First-principles data

According to r²SCAN+U, MnH2P2O7 (C2/c) has an absolute value of the nuclear quadrupole coupling constant of hydrogen of 0.166 MHz, a highest pure quadrupole resonance frequency of hydrogen of 0.130 MHz, an EFG tensor eigenvalue Vzz for P of -5.54 ×10²¹ V/m² and an EFG asymmetry parameter η at the P site of 0.83.